Crystal	Symmetry	Method	Unit cell volume (Z = 4) [Å³]	Volume per atom [Å³]
Al6As4O15	C222_1	DFT-r2SCAN	1284	12.84